compound & symmetry & theory & Im ε_inter at ħω = 3 eV & Im ε_inter at ħω = 5 eV \\
\hline
PdCuAg2 & F-43m & r2SCAN & 7.9 & 3.8 \\